Computed values

HSE06 predicts that a Va_O center in rhombohedral Nb3TaLi4O12 in R3, #146 (site 9b, x/a = 0.01, y/b = 0.38, z/c = 0.47) (remark: further charges may be stable) has an emission linewidth at 300 K for hole capture by the +1 charge state of 0.71 eV.